First-principles data

Within PBEsol, CuAgAl$_{2}$STe$_{3}$ in P1 is found to have a mean electron mass of 0.14 electron masses.
Within r²SCAN+U, BaCoOsO$_{6}$ in P312 is found to have a mean electron mass of 5.00 electron masses.
Lu$_{4}$Te$_{3}$SeS$_{3}$ in C2 was studied in AK13 (remark: doubtful), where its mean electron mass equals 0.54 electron masses.
Hg$_{2}$Zn$_{5}$S$_{7}$ in R3m was studied in r2SCAN, where its mean electron mass equals 0.17 electron masses.